Compound, Symmetry, Method, Volumetric mass density [g/cm^3], Decomposition energy (negative if stable) [meV per atom], E_coh [eV atom⁻¹]
RbWMoBr7, P1, r2SCAN+rVV10, 5.42, 47, 3.47